First-principles data

The (011) surface of CaV2O6·4H2O (P-1) (ending in H over H (out of OH), OH2 (out of O2H2), O (out of O2H2), H, O (out of OH), OH and Ca, from the bulk band edges) was studied in DFT-r2SCAN, where its surface electron affinity (EA) equals 2.7 eV.
HgCd2S2Te (100) (I-4m2, tetragonal) (t_film = 6.5 Å) was studied in DFT-HSE06, where its surface electron affinity (EA) equals 4.1 eV.
Within DFT-HSE06, AlGdO3 (11-20) (R-3c, rhombohedral) (terminated by 2 O, with O beneath, from the bulk band edges) is found to have a surface electron affinity (EA) of 1.2 eV.
The (10-12) surface of GeAs4Se7 (P-3m1) (ending in Se over AsSe, from the bulk band edges) was studied in DFT-HSE06, where its surface electron affinity (EA) equals 4.4 eV.
Bi2Sr4O (101) (I4/mmm, tetragonal) (SrO-terminated, with Sr beneath, from the bulk band edges) was studied in DFT-HSE06, where its surface electron affinity (EA) equals 0.9 eV.
The (011) surface of Ba2InGaO5 (Imma) (ending in half a plane of In over O, from the bulk band edges) was studied in DFT-r2SCAN, where its surface electron affinity (EA) equals 1.8 eV.
Within HSE06+D3, a sheet of PdSe6I2 (P-1) (3 layers) is found to have a surface electron affinity (EA) of 4.4 eV.
The (111) surface of CdO (Pm-3n) (7.2 Å film) was studied in BLYP, where its surface electron affinity (EA) equals 4.5 eV.
Within DFT-HSE06, the (101) surface of T-La2CuO4 (I4/mmm) (ending in CuO over O, from the bulk band edges) is found to have a surface electron affinity (EA) of 2.3 eV.
Within DFT-r2SCAN, 2H-AlCuO2 (21-30) (CuO2-terminated, with 2 Al beneath, from the bulk band edges) is found to have a surface electron affinity (EA) of 2.5 eV.
Sr2CoB2O6 (11-2) (C2/m, monoclinic) (O-terminated, with O and Sr beneath, from the bulk band edges) was studied in DFT-HSE06, where its surface electron affinity (EA) equals 1.0 eV.
The (10-10) surface of Mg3BN3 (P63/mmc) (ending in Mg2N over Mg2B2N4, from the bulk band edges) was studied in DFT-r2SCAN, where its surface electron affinity (EA) equals 2.2 eV.
Within DFT-HSE06, Sc2Te3 (10-1) (C2/m, monoclinic) (Sc2Te3-terminated, with Sc2Te3 beneath, from the bulk band edges) is found to have a surface electron affinity (EA) of 4.4 eV.
RuMg2O4 (110) (P4122, tetragonal) (terminated by half a layer of Mg, with Mg2Ru2O6 beneath, from the bulk band edges) was studied in DFT-r2SCAN, where its surface electron affinity (EA) equals 3.8 eV.
SrBa2TeO6 (01-12) (R-3, rhombohedral) (terminated by 2 O, with SrTe beneath, from the bulk band edges) was studied in DFT-HSE06, where its surface electron affinity (EA) equals 0.7 eV.
The (100) surface of IrF4 (Fdd2) (7.0 Å film) was studied in DFT-HSE06, where its surface electron affinity (EA) equals 7.2 eV.
A neutral antimony-on-tellurium antisite defect (6-fold site) in a sheet of Bi2Sb2Se3Te3 (20-atom supercell) was studied in DFT-r2SCAN, where its electron affinity (EA) equals 5.1 eV.
Within r2SCAN+U, the (11-23) surface of SmFe3(BO3)4 (R32) (ending in O over 2 O, O and Sm, from the bulk band edges) (remark: 4f levels left out) is found to have a surface electron affinity (EA) of 4.4 eV.
ZnCdTeSe (01-18) (R3m, rhombohedral) (ZnTe-terminated, with CdSe beneath, from the bulk band edges) was studied in r2SCAN+rVV10, where its surface electron affinity (EA) equals 4.3 eV.
Within DFT-r2SCAN, the (001) surface of CaCuP2O7 (P21/c) (ending in half a plane of O over P, O, O, half a plane of O and Cu, from the bulk band edges) is found to have a surface electron affinity (EA) of 8.0 eV.
Within DFT-PBEsol, the (100) surface of Hg2Zn3S5 (Imm2) (7.8 Å film) is found to have a surface electron affinity (EA) of 4.4 eV.
Within DFT-PBEsol, CrBaO4 (001) (Cmcm, orthorhombic) (t_film = 15.9 Å) is found to have a surface electron affinity (EA) of 4.5 eV.
Within MS-PBEl, Al3GaN2P2 (010) (Cm, monoclinic) (t_film = 3.5 Å) is found to have a surface electron affinity (EA) of 2.9 eV.
RhTe6Br3 (02-21) (R-3c, rhombohedral) (terminated by 2 Te, with Te beneath, from the bulk band edges) was studied in r2SCAN+rVV10, where its surface electron affinity (EA) equals 4.7 eV.